{"compound": "LiMg2RuH7", "space_group": "P63/mmc", "system": "Tb incorporated on the Li sublattice (Tb_Li)", "method": "hybrid DFT (HSE06)", "remark": "4f levels left out", "(+2/+1) charge transition level above the VBM [eV]": 3.68, "(+2/+1) charge transition level below the CBM [eV]": 0.86, "(+1/0) charge transition level above the VBM [eV]": 3.94, "(+1/0) charge transition level below the CBM [eV]": 0.60}
{"compound": "SrZn2F6", "space_group": "C2/m", "method": "hybrid DFT (HSE06)", "calculated Eg^dir [eV]": 7.28, "calculated band gap with SOC [eV]": 6.93}
{"compound": "AgSe6Br2", "space_group": "P-1", "method": "hybrid DFT (HSE06)", "calculated Eg^dir [eV]": 0.69}
{"compound": "Zn2GeAs3", "space_group": "Cc", "method": "DFT (r2SCAN)", "bulk modulus B [GPa]": 67}
{"compound": "MgPuO4", "space_group": "P21/c", "method": "r²SCAN+U", "shortest Pu–O distance [Å]": 1.90, "shortest Mg–O distance [Å]": 1.99}
{"compound": "Nb2RuCo3", "space_group": "R-3m", "system": "+1.5% biaxial strain in the (0001) plane", "method": "DFT (PBEsol)", "atomic volume [Å³/atom]": 13.2}
{"compound": "half-Heusler ErNiSb", "space_group": "F-43m", "system": "holes", "method": "r²SCAN+SOC", "remark": "The undoped crystal's own electrons and holes change the coefficient by 10 μV/K or more up to 10¹⁹ per cm³ at 600 K and up to 10²⁰ at 900 K, and the second set's often at heavier doping and lower temperature too. Those values hang on the gap, and on giving electrons and holes the same relaxation time. In the DFT code and without spin-orbit coupling, HSE06 gives these bands a gap of 0.42 eV", "thermopower S with 1e+18 carriers/cm³ at 300 K [μV K⁻¹]": 474, "thermopower S with 1e+19 carriers/cm³ at 300 K [μV K⁻¹]": 282, "thermopower S with 1e+20 carriers/cm³ at 300 K [μV K⁻¹]": 118, "thermopower S with 1e+21 carriers/cm³ at 300 K [μV K⁻¹]": 32}
{"compound": "dilithium oxide (Li2O)", "space_group": "Fm-3m", "system": "(110) facet, Li2O termination above Li2O, from the bulk band edges", "method": "hybrid DFT (HSE06)", "surface electron affinity (EA) [eV]": -0.80}
{"compound": "TiRhCuIn", "space_group": "F-43m", "method": "DFT (r2SCAN)", "imaginary part of the dielectric constant due to interband transitions at 0.5 eV": 21, "imaginary part of the dielectric constant due to interband transitions at 0.75 eV": 4.9, "imaginary part of the dielectric constant due to interband transitions at 1 eV": 20, "imaginary part of the dielectric constant due to interband transitions at 1.25 eV": 31, "imaginary part of the dielectric constant due to interband transitions at 1.5 eV": 27, "imaginary part of the dielectric constant due to interband transitions at 2 eV": 20}
{"compound": "Rb2WBr4F2", "space_group": "C2/m", "method": "r²SCAN+U+rVV10", "DOS effective mass md* of the conduction band [m₀]": 12, "300 K effective density of conduction-band states NC [cm⁻³]": 1e+21, "separation between the lowest conduction band and the next one of the same spin [eV]": 0.99, "hole eff. mass [m₀]": 5.3, "density-of-states mass md* for holes [m₀]": 5.3, "effective density of states at the valence band edge at 300 K [cm⁻³]": 3.1e+20}
{"compound": "Sc4Nb2C3Bi3", "space_group": "C2/c", "method": "DFT (r2SCAN)", "Drude plasma energy ħΩ_p [eV]": 3.74, "rms band velocity at the Fermi level [×10⁵ m/s]": 4.53, "electrical resistivity times electron MFP [×10⁻¹⁶ Ω m²]": 17.7, "lowest free-carrier plasma energy [eV]": 1.72, "maximum Drude plasma frequency [eV]": 4.49, "resistivity–mean free path product along the best axis [×10⁻¹⁶ Ω m²]": 12.8}
{"compound": "Cs3NaMnCl6", "space_group": "R-3c", "method": "r²SCAN+U+rVV10", "magnetization M [μ_B/atom]": 0.00}
{"compound": "Ba6SrZr(BO3)6", "space_group": "R-3", "method": "DFT (r2SCAN)", "electron effective mass [m₀]": 19.00}
{"compound": "Ca2FeO4", "space_group": "Pbam", "method": "hybrid DFT (HSE06)", "calculated Eg^dir [eV]": 0.91}
{"compound": "RbZn4P3", "space_group": "P4/mmm", "method": "DFT (r2SCAN)", "elastic stiffness constant C11 [GPa]": 117, "elastic stiffness constant C12 [GPa]": 16.0, "elastic stiffness constant C13 [GPa]": 18.9, "elastic stiffness constant C33 [GPa]": 61.5, "elastic stiffness constant C44 [GPa]": 17.2, "elastic stiffness constant C66 [GPa]": 23.6}
{"compound": "Cu6MoO8", "space_group": "Pm-3", "method": "r²SCAN+U", "energy above the convex hull [meV per atom]": 80, "mass per unit volume [g/cm³]": 6.25}
{"compound": "Ba5P4", "space_group": "Pnma", "method": "r²SCAN, of the electrons alone, at long wavelengths", "RI": 2.888, "birefringence Δn": 0.046}
{"compound": "LiGaRh4O8", "space_group": "F-43m", "system": "conduction electrons", "method": "HSE06+SOC", "thermopower S with 1e+18 carriers/cm³ at 300 K [μV K⁻¹]": -513, "thermopower S with 1e+19 carriers/cm³ at 300 K [μV K⁻¹]": -317, "thermopower S with 1e+20 carriers/cm³ at 300 K [μV K⁻¹]": -139, "thermopower S with 1e+21 carriers/cm³ at 300 K [μV K⁻¹]": -37}
{"compound": "BiInSe2", "space_group": "R3m", "method": "HSE06+SOC", "undoped Seebeck coefficient at 300 K in the density-of-states scattering model [μV K⁻¹]": 10, "undoped Seebeck coefficient at 600 K in the density-of-states scattering model [μV K⁻¹]": -28, "undoped Seebeck coefficient at 900 K in the density-of-states scattering model [μV K⁻¹]": -37}
{"compound": "Sr2RhPdBi2", "space_group": "Ibam", "method": "r²SCAN+rVV10", "magnetization M [μ_B/atom]": 0.00}
{"compound": "amorphous 65.6SnO2·16.9GeO2·5.8In2O3·11.6ZnO", "method": "r²SCAN+rVV10", "remark": "a learned potential made the glass", "dens. [g/cm³]": 6.17}
{"compound": "InAsS", "space_group": "P21/m", "system": "at 300 K", "method": "r²SCAN+rVV10", "median free path ℓ of the phonons that carry heat [nm]": 4.3, "median phonon group velocity (heat-carrying modes) [km s⁻¹]": 2.0, "median phonon lifetime (heat-carrying modes) [ps]": 2.2}
{"compound": "Rh2Al9", "space_group": "P21/c", "system": "temperature: 600 K", "method": "DFT (r2SCAN)", "remark": "metallic, and in good metals electrons carry most of the heat; the lattice part leaves out scattering by electrons, so may be too high", "phononic part of the thermal conductivity for heat flow along the crystallographic a axis [W/mK]": 1.4, "b-direction phonon thermal conductivity kph [W/mK]": 1.4, "κL,c [W/mK]": 1.4}
{"compound": "AlInSbBi", "space_group": "Pmm2", "method": "DFT (PBEsol)", "ΔEf [eV per atom]": 0.00}